Computed values

Calculations on the Si_N defect in CuC3NH4I [P-1] with DD-RSH-CAM yield a transition level above valence band (+1/0) of 0.97 eV, a transition level below conduction band (+1/0) of 2.39 eV, a transition level above valence band (0/-1) of 1.96 eV and a transition level below conduction band (0/-1) of 1.41 eV.
With r²SCAN+U, we obtain for Ca2V(PO4)(P2O7) [P2_1/c] a formation energy of -2.9 eV/atom.
With r²SCAN+rVV10, we obtain for a-As22Te49S29 (remark: a learned potential made the glass) a mean Born charge (As) of 2.30 e, a mean Born charge (S) of -1.73 e and a mean Born charge (Te) of 0.02 e.
Calculations on HoRh3C [Pm-3m] with HSE06 hybrid DFT yield a undoped Seebeck coefficient (300 K) of -4 μV/K, a undoped Seebeck coefficient (600 K) of 4 μV/K and a undoped Seebeck coefficient (900 K) of 37 μV/K.
With PBEsol + spin-orbit coupling, we obtain for Au3TiTe4 [P-43m] an electron phonon coupling lambda of 0.54, a three lowest branches share of lambda of 22 %, a superconducting temperature of 0.70 K, a superconducting temperature anisotropic of 0.75 K, a superconducting temperature by McMillan's formula of 0.86 K and a superconducting temperature by Allen and Dynes formula of 0.88 K.
Calculations on Sc5Rh4Ga [P4/mmm] with r2SCAN meta-GGA yield a reflectance (450 nm) of 38 %, a reflectance (550 nm) of 43 %, a reflectance (633 nm) of 54 % and a reflectance (650 nm) of 56 %.
Calculations on a MoSTe/phosphorene van der Waals heterostructure with r²SCAN+rVV10 yield a binding energy of 19.03 meV/Å², a spacing of 3.721 Å and an interface dipole of -0.128 eV.
With r2SCAN meta-GGA, we obtain for Ti2CuAu [P4/mmm] a nearest neighbours (Cu–Au) of 2.79 Å and a nearest neighbours (Ti–Ti) of 2.79 Å.
With r2SCAN meta-GGA, we obtain for CaLa3Zn3 [Cmmm] a colour CIELAB (L*) of 84, a colour CIELAB (a*) of -1, a colour CIELAB (b*) of 3 and a colour CIELAB (C*) of 4.
With r2SCAN meta-GGA, we obtain for Sc4Pd2CuZn [R-3m] an electrons per atom (filled shells, Sc 3d) of 1.9, a band centre from the Fermi level (filled shells, Sc 3d) of -2.01 eV, an electrons per atom (filled shells, Pd 4d) of 9.3, a band centre from the Fermi level (filled shells, Pd 4d) of -3.66 eV, an electrons per atom (filled shells, Cu 3d) of 9.7 and a band centre from the Fermi level (filled shells, Cu 3d) of -3.29 eV.
With r2SCAN meta-GGA, we obtain for Zr5O2N5 [Cm] a states at the Fermi level of 0.087 per eV per atom.
Calculations on Rb3Mg2PuCl9 [P-3m1] with r²SCAN+U yield an electrons per atom (filled shells, Rb 4p) of 6.0, a band centre from the valence band top (filled shells, Rb 4p) of -13.47 eV, an electrons per atom (filled shells, Pu 6d) of 1.0, a band centre from the valence band top (filled shells, Pu 6d) of -6.26 eV, an electrons per atom (filled shells, Pu 5f) of 6.0 and a band centre from the valence band top (filled shells, Pu 5f) of -0.38 eV.